Simulation summary

[OFR2] FeCo4In5 [P4/mmm] (remark: other calculations of this phase find no net moment): magnetic moment = 4.91 μB/formula unit
[DFT-r2SCAN] CsNiHfF7 [Cmcm] (remark: another spin order may be lower): magnetic moment = 2.0 μB/formula unit